DFT results

SnCuSeS2 [C2/m] by PBEsol+DMFT → max. long-lived d moment (PM state) 0.047 μ_B, maximum instantaneous local moment of a d shell 0.465 μ_B, quasiparticle mass renormalization 1.021
Hf2NbC3 [P-3m1] by PBEsol+DMFT → max. long-lived d moment (PM state) 0.063 μ_B, maximum instantaneous local moment of a d shell 1.647 μ_B, quasiparticle mass renormalization 1.031
trinickel silicide [Fm-3m] by PBEsol+DMFT → max. long-lived d moment (PM state) 0.109 μ_B, maximum instantaneous local moment of a d shell 0.996 μ_B, quasiparticle mass renormalization 1.412
AlZnFe2 [I4/mmm] by PBEsol+DMFT → max. long-lived d moment (PM state) 1.827 μ_B, maximum instantaneous local moment of a d shell 2.294 μ_B
RhGa [P213], -2% biaxial strain in the (001) plane by PBEsol+DMFT → max. long-lived d moment (PM state) 0.024 μ_B, maximum instantaneous local moment of a d shell 1.174 μ_B, quasiparticle mass renormalization 1.100
Co4Ir2MoTi [Amm2] by PBEsol+DMFT → max. long-lived d moment (PM state) 0.305 μ_B, maximum instantaneous local moment of a d shell 1.762 μ_B, quasiparticle mass renormalization 1.471
Ti4MnSe8 [F-43m], (001) surface, 10.4 Å film by PBEsol+DMFT → max. long-lived d moment (PM state) 4.332 μ_B, maximum instantaneous local moment of a d shell 4.393 μ_B
TiAu4 [I4/m], -2% biaxial strain in the (001) plane by PBEsol+DMFT → max. long-lived d moment (PM state) 0.330 μ_B, maximum instantaneous local moment of a d shell 1.681 μ_B, quasiparticle mass renormalization 1.258
Co2MgP2 [Fmmm] by PBEsol+DMFT → max. long-lived d moment (PM state) 0.154 μ_B, maximum instantaneous local moment of a d shell 1.336 μ_B, quasiparticle mass renormalization 1.311
Al4CoMgO8 [F-43m] by PBEsol+DMFT → max. long-lived d moment (PM state) 2.866 μ_B, maximum instantaneous local moment of a d shell 2.888 μ_B
GaRh3 [I4/mmm] by PBEsol+DMFT → max. long-lived d moment (PM state) 0.122 μ_B, maximum instantaneous local moment of a d shell 1.284 μ_B, quasiparticle mass renormalization 1.184
In3TiSn2O6 [C2/m], C2/m order with 56% unlike pairs by PBEsol+DMFT → max. long-lived d moment (PM state) 0.304 μ_B, maximum instantaneous local moment of a d shell 1.392 μ_B, quasiparticle mass renormalization 1.529
Cr2AlTiN4 [Pmm2], pressurized to 4.5 GPa by PBEsol+DMFT → max. long-lived d moment (PM state) 2.523 μ_B, maximum instantaneous local moment of a d shell 2.827 μ_B
Ca2FeNi3P4 [P-4m2] by PBEsol+DMFT (remark: not the ground state) → max. long-lived d moment (PM state) 1.022 μ_B, maximum instantaneous local moment of a d shell 1.966 μ_B, quasiparticle mass renormalization 1.710
FeLaSrBaO6 [F-43m] by PBEsol+DMFT (remark: not the ground state) → max. long-lived d moment (PM state) 2.934 μ_B, maximum instantaneous local moment of a d shell 3.187 μ_B
AuMoNbTa [F-43m] by PBEsol+DMFT → max. long-lived d moment (PM state) 0.136 μ_B, maximum instantaneous local moment of a d shell 1.754 μ_B, quasiparticle mass renormalization 1.066
BiNi3 [Fmmm] by PBEsol+DMFT → max. long-lived d moment (PM state) 0.118 μ_B, maximum instantaneous local moment of a d shell 0.963 μ_B, quasiparticle mass renormalization 1.560
AlCo6 [R-3] by PBEsol+DMFT → max. long-lived d moment (PM state) 1.065 μ_B, maximum instantaneous local moment of a d shell 1.670 μ_B, quasiparticle mass renormalization 3.439
ScCoH3 [Cmcm] by PBEsol+DMFT → max. long-lived d moment (PM state) 0.223 μ_B, maximum instantaneous local moment of a d shell 1.367 μ_B, quasiparticle mass renormalization 1.396
Cd3Au4Ti2 [P-3m1] by PBEsol+DMFT → max. long-lived d moment (PM state) 0.425 μ_B, maximum instantaneous local moment of a d shell 1.763 μ_B, quasiparticle mass renormalization 1.325
W2CrSe4Te2 [P3m1] by PBEsol+DMFT → max. long-lived d moment (PM state) 0.194 μ_B, maximum instantaneous local moment of a d shell 2.136 μ_B
CuIr2Nb [I4/mmm] by PBEsol+DMFT → max. long-lived d moment (PM state) 0.033 μ_B, maximum instantaneous local moment of a d shell 1.679 μ_B, quasiparticle mass renormalization 1.018
CoInAuNi5 [Immm] by PBEsol+DMFT → max. long-lived d moment (PM state) 1.596 μ_B, maximum instantaneous local moment of a d shell 1.861 μ_B
CoFeZr [Imma] by PBEsol+DMFT → max. long-lived d moment (PM state) 1.074 μ_B, maximum instantaneous local moment of a d shell 2.069 μ_B, quasiparticle mass renormalization 2.100
NiPt3MnFe [P4mm], pressurized to 4 GPa by PBEsol+DMFT (remark: not the ground state) → max. long-lived d moment (PM state) 3.539 μ_B, maximum instantaneous local moment of a d shell 3.713 μ_B
VK2Br6 [C2/m] by PBEsol+DMFT → max. long-lived d moment (PM state) 1.118 μ_B, maximum instantaneous local moment of a d shell 1.742 μ_B
NbFe4Au [F-43m], on the lattice of ZrFe4Au by PBEsol+DMFT → max. long-lived d moment (PM state) 1.579 μ_B, maximum instantaneous local moment of a d shell 2.287 μ_B, quasiparticle mass renormalization 3.774
Sn2V2S5Se3 [Pm] by PBEsol+DMFT → max. long-lived d moment (PM state) 0.843 μ_B, maximum instantaneous local moment of a d shell 1.927 μ_B, quasiparticle mass renormalization 1.627
Nb5Ni [Cmmm], -2% biaxial strain in the (001) plane by PBEsol+DMFT → max. long-lived d moment (PM state) 0.137 μ_B, maximum instantaneous local moment of a d shell 1.749 μ_B, quasiparticle mass renormalization 1.171
MnBSbO [Pmc21] by PBEsol+DMFT → max. long-lived d moment (PM state) 4.465 μ_B, maximum instantaneous local moment of a d shell 4.529 μ_B
iron chromium sulfide [C2/m], (001) plane strained biaxially by -0.8% by PBEsol+DMFT → max. long-lived d moment (PM state) 0.705 μ_B, maximum instantaneous local moment of a d shell 2.093 μ_B, quasiparticle mass renormalization 1.743
VZr3S8 [R-3m], 2D sheet, thickness 1 layer by PBEsol+DMFT → max. long-lived d moment (PM state) 1.068 μ_B, maximum instantaneous local moment of a d shell 1.896 μ_B, quasiparticle mass renormalization 1.954